Crystal, Space group, Functional, Remark, Result
HfZrTiSiO8, #119, MACE-MPA-0 (machine-learned potential), -, unit cell volume (24 atoms) 285.7 Å³
Pu-Ga compound PuGa, #139, PBEsol+D3(BJ)-ATM, doubtful: it relaxed to a cell whose proportions differ from the given one's by over 8%, unit cell volume 293.2 Å³; number of formula units Z 8
strontium yttrium ruthenate (Sr2YRuO6), #123, r2SCAN, -, unit cell volume 142.3 Å³; number of formula units Z 1
NaAuTe, P63/mmc, r2SCAN, -, volume of the conventional unit cell 159.9 Å³; number of atoms in the cell 6